First-principles data

vdW-DF2 run on rhombohedral chromium tribromide finished: net moment per formula unit = 3.0 μB
DFT (PBEsol) run on HgMnAl4Se8 in F-43m (remark: not the ground state) finished: net magnetisation per formula unit = 5.00 Bohr magnetons
r2SCAN meta-GGA run on TiWSn2 in P2_1/m finished: magnetic moment per formula unit = 0.00 μB
r2SCAN meta-GGA run on CaMnZnGe2 in I-4m2 finished: net magnetic moment = 3.8 μB/formula unit